Simulation summary

formula & space group & method & result & measured \\
\hline
YZnAsO & P4/nmm & HSE06+BSE & median of the optical transition energies 4.222 eV & - \\
Ge2As2Te5 & P3m1 & rev-vdW-DF2 & net magnetic moment μ 0.00 μB per atom & - \\
rock-salt MgSe & Fm-3m & LDA & theoretical smallest direct gap 2.623 eV & MgSe (zinc blende, F-43m): band gap 4.05 eV (300 K) \\
Na3Mn2SbS6 & C2/m & r²SCAN & absolute value of the spin moment μ$_{S}$ at the Mn site (SOC included) 4.35 μ_B & - \\